{"compound": "Mg3InN", "space_group": "Pm-3m", "system": "(310) face", "method": "r²SCAN", "workfunction [eV]": 3.58}
{"compound": "Na2CdUTe4", "space_group": "P2/m", "method": "r2SCAN+rVV10", "energy separation to the next valence band of the same spin [eV]": 0.00}